Calculated properties

## baddeleyite-type HfO2, F dopant on an O site complexed with a Sr dopant on a Hf site
HSE results
metastable (0/1−) thermodynamic transition level above the valence band edge: 0.92 eV
metastable (0/1−) thermodynamic transition level below the conduction band edge: 4.77 eV

## rutile GeO2, N dopant on an O site
PBE0 results
remark: the host may rearrange around N_O(+4)
metastable (4+/3+) thermodynamic transition level above the valence band edge: 0.85 eV

## hexagonal La2O3 in P-3m1, No. 164, Si dopant on a La site complexed with a missing O atom
HSE results
metastable (1+/0) thermodynamic transition level above the valence band edge: 4.70 eV
metastable (1+/0) thermodynamic transition level below the conduction band edge: 0.61 eV
metastable (0/1−) thermodynamic transition level above the valence band edge: 4.58 eV
metastable (0/1−) thermodynamic transition level below the conduction band edge: 0.73 eV

## monoclinic Ga2O3, Fe dopant on a Ga site complexed with a S dopant on an O site
HSE results
remark: Fe_Ga–S_O(+4) may not be converged
metastable (4+/3+) thermodynamic transition level above the valence band edge: 1.64 eV
metastable (4+/3+) thermodynamic transition level below the conduction band edge: 2.54 eV